In experiments on undoped MgO3Si (enstatite, Pbca), the band gap is 8.8 eV (300 K, normal-incidence specular reflectance). Calculations on a Sc_Mg center in MgO3Si post-perovskite in Cmcm, No. 63 (on 1 of 6 sublattice sites) with PBEsol yield a computed largest eigenvalue gap in the neighborhood of the Fermi level of 4.580 eV and a computed occupied-unoccupied gap of 0.000 eV.